{"formula": "Hg8Cd7PtO16", "sg": "C2/m", "xc": "DFT (r2SCAN)", "unit cell volume [Å³]": 992.6, "number of formula units Z": 2}
{"formula": "Ba3Ta2O8", "sg": "R-3m, no. 166", "xc": "DFT-PBEsol", "unit cell volume (hexagonal axes) [Å³]": 675.7, "number of atoms in the cell": 39}
{"formula": "Ga5PAs4", "sg": "R3m, no. 160", "xc": "GFN1-xTB (tight binding)", "unit cell volume (hexagonal axes) [Å³]": 711.2, "number of formula units Z": 3}
{"formula": "Rb2NaAgTiSe4", "sg": "C222, no. 21", "xc": "MACE-MPA-0+D3(BJ) (machine-learned potential)", "unit cell volume [Å³]": 545.3, "number of atoms in the cell": 18}
{"formula": "GdC2", "sg": "I4/mmm", "xc": "DFT-PBEsol", "unit cell volume [Å³]": 83.75, "number of atoms in the cell": 6, "volume per atom [Å³]": 13.96}
{"formula": "TiTaNi", "sg": "Fmmm, no. 69", "xc": "DFT (r2SCAN)", "unit cell volume (24 atoms) [Å³]": 360.5}
{"formula": "VMn2Al5", "sg": "I4/mmm, no. 139", "xc": "SevenNet-0 (machine-learned potential)", "remark": "doubtful: it relaxed to a cell whose proportions differ from the given one's by over 8%", "unit cell volume [Å³]": 222.5, "number of formula units Z": 2}
{"formula": "TiNbCo6", "sg": "P4/mmm, no. 123", "xc": "DFT (r2SCAN)", "unit cell volume [Å³]": 91.10, "number of formula units Z": 1, "volume per atom [Å³]": 11.39}
{"formula": "Ni4PtAl5", "sg": "P4/mmm, no. 123", "xc": "DFT (r2SCAN)", "unit cell volume [Å³]": 122.6, "number of atoms in the cell": 10}
{"formula": "ZrSi2O6", "sg": "C222, no. 21", "xc": "DFT (LDA)", "unit cell volume (18 atoms) [Å³]": 300.5}
{"formula": "AgCu3Ni2Sn2", "sg": "C2/m", "xc": "DFT-PBEsol", "unit cell volume (16 atoms) [Å³]": 224.2}
{"formula": "Fe3Zn", "sg": "Immm, no. 71", "xc": "MACE-MPA-0 (machine-learned potential)", "unit cell volume [Å³]": 98.38, "number of atoms in the cell": 8}